First-principles data

* Y5IrAu4 (space group P4/mmm): r2SCAN meta-GGA energy above hull 35 meV/atom, cohesive energy 5.05 eV/atom, states at Fermi level 0.58 per eV per atom, unenhanced Sommerfeld coefficient 13.6 mJ/(mol K²), density 10.56 g/cm³, formation energy with spin-orbit coupling -0.922 eV/atom
* Pu2BrCl4 (space group R-3m): r2SCAN+rVV10 energy above hull 65 meV/atom, cohesive energy 4.35 eV/atom, states at Fermi level 1.15 per eV per atom, unenhanced Sommerfeld coefficient 18.97 mJ/(mol K²), density 5.85 g/cm³, formation energy with spin-orbit coupling -2.257 eV/atom
* Zn3PdLa (space group Cmcm): r2SCAN meta-GGA energy above hull 26 meV/atom, cohesive energy 3.01 eV/atom, states at Fermi level 0.25 per eV per atom, unenhanced Sommerfeld coefficient 2.95 mJ/(mol K²), density 7.54 g/cm³
* LiBa4Sb3O12 (space group Im-3m): r2SCAN meta-GGA isochoric heat capacity (50 K) 84 J/(mol K), isochoric heat capacity (100 K) 206 J/(mol K), isochoric heat capacity (200 K) 344 J/(mol K), isochoric heat capacity (298 K) 408 J/(mol K), isochoric heat capacity (600 K) 470 J/(mol K), isochoric heat capacity (1000 K) 488 J/(mol K)
* PtCo4Nb (space group F-43m), +1.5% biaxial strain parallel to (001): PBEsol+DMFT electronic heat capacity coefficient γ 72.78 mJ/(mol K²)
* Ni3FeS4 (space group P-43m), +3% biaxial strain parallel to (001): PBEsol+DMFT electronic heat capacity coefficient γ 29.096 mJ/(mol K²)
* Pd2Mg3Ca2 (space group C2/m): r2SCAN meta-GGA energy above hull 8 meV/atom, cohesive energy 3.02 eV/atom, states at Fermi level 0.49 per eV per atom, unenhanced Sommerfeld coefficient 8.12 mJ/(mol K²), density 3.81 g/cm³
* Ca2NiO4 (space group I4/mmm): r2SCAN+U energy above hull 70 meV/atom, states at Fermi level 0.47 per eV per atom, unenhanced Sommerfeld coefficient 7.70 mJ/(mol K²), density 4.20 g/cm³
* HfZrAs2 (space group P-3m1): r2SCAN meta-GGA energy above hull 0.0 meV/atom, cohesive energy 5.69 eV/atom, states at Fermi level 0.31 per eV per atom, unenhanced Sommerfeld coefficient 2.96 mJ/(mol K²), density 8.65 g/cm³, formation energy with spin-orbit coupling -1.243 eV/atom
* PbAm2O2 (space group I4/mmm): r2SCAN meta-GGA energy above hull 11 meV/atom, cohesive energy 4.92 eV/atom, states at Fermi level 0.77 per eV per atom, unenhanced Sommerfeld coefficient 9.10 mJ/(mol K²), density 11.12 g/cm³, formation energy with spin-orbit coupling -2.408 eV/atom
* Al2Co3Ti (space group Cmmm): r2SCAN meta-GGA energy above hull 45 meV/atom, cohesive energy 4.88 eV/atom, states at Fermi level 0.27 per eV per atom, unenhanced Sommerfeld coefficient 3.84 mJ/(mol K²), density 6.40 g/cm³
* AlNaK2O3 (space group Cmme): r2SCAN meta-GGA isochoric heat capacity (50 K) 26.6 J/(mol K), isochoric heat capacity (100 K) 71.4 J/(mol K), isochoric heat capacity (200 K) 119.7 J/(mol K), isochoric heat capacity (298 K) 141.4 J/(mol K), isochoric heat capacity (600 K) 163.8 J/(mol K), isochoric heat capacity (1000 K) 170.8 J/(mol K)
* CaSr2BaSe4 (space group P2/m): r2SCAN+rVV10 isochoric heat capacity (50 K) 86.4 J/(mol K), isochoric heat capacity (100 K) 155.2 J/(mol K), isochoric heat capacity (200 K) 186.4 J/(mol K), isochoric heat capacity (298 K) 193.6 J/(mol K), isochoric heat capacity (600 K) 198.4 J/(mol K), isochoric heat capacity (1000 K) 199.2 J/(mol K)
* RhPtW (space group I4mm): PBEsol+DMFT electronic heat capacity coefficient γ 5.748 mJ/(mol K²)
* MnHfP (space group P-62m): r2SCAN meta-GGA energy above hull 39 meV/atom, cohesive energy 5.33 eV/atom, states at Fermi level 0.43 per eV per atom, unenhanced Sommerfeld coefficient 3.00 mJ/(mol K²), density 10.13 g/cm³, formation energy with spin-orbit coupling -1.005 eV/atom
* Sn2PbTe3 (space group P-3m1): PET-OMAD-S (machine-learned potential) lowest optical phonon at the zone centre (negative if imaginary) 35.87 cm⁻¹, mean linear thermal expansion coefficient at 300 K 27.18 10⁻⁶/K, thermal expansion coefficient across the c axis at 300 K 6.129 10⁻⁶/K, thermal expansion coefficient along the c axis at 300 K 69.29 10⁻⁶/K, mean Grüneisen parameter at 300 K 2.690, heat capacity at constant pressure at 300 K 157.62 J/(mol K)
* VMo2 (space group I4/mmm): r2SCAN meta-GGA energy above hull 0.0 meV/atom, cohesive energy 5.44 eV/atom, states at Fermi level 0.48 per eV per atom, unenhanced Sommerfeld coefficient 3.42 mJ/(mol K²), density 9.11 g/cm³
* WPtPd (space group Imm2): PBEsol+DMFT electronic heat capacity coefficient γ 4.017 mJ/(mol K²)
* melt-quenched amorphous 50Nb2O5–50Ta2O5 (mol%): r2SCAN+rVV10 (remark: a learned potential made the glass) vibrational entropy at 300 K 2.39 k_B per atom, zero-point energy 71.8 meV/atom
* Al4Ta2C5 (space group R-3m): a learned potential, harmonic, on a structure that the potential relaxed and DFT didn't ratio of the lowest phonon gap's upper edge to its lower (1 if there is no gap) by a learned potential 1.04, zero-point energy by a learned potential 83.5 meV per atom, vibrational entropy at 298 K by a learned potential 168 J/(mol K)
* 1T-vanadium diselenide (VSe2), under +1.5% shear between [1-100] and [11-20]: PBEsol+DMFT electronic heat capacity coefficient γ 12.021 mJ/(mol K²)
* Mn2CuO6 (space group P-31m): r2SCAN+U energy above hull 151 meV/atom, states at Fermi level 0.41 per eV per atom, unenhanced Sommerfeld coefficient 8.64 mJ/(mol K²), density 5.26 g/cm³
* CaIr6Si4 (space group P-6m2): r2SCAN, quasi-harmonic to first order, at constant pressure, with the electrons' part, if any heat capacity at constant pressure at 300 K by r2SCAN 252 J/(mol K)
* Al4RuMo2B2 (space group Pmmn): a learned potential, quasi-harmonic to first order, at constant pressure, without any electrons' part, on a structure that the potential relaxed and DFT didn't heat capacity at constant pressure at 300 K by a learned potential 181.8 J/(mol K)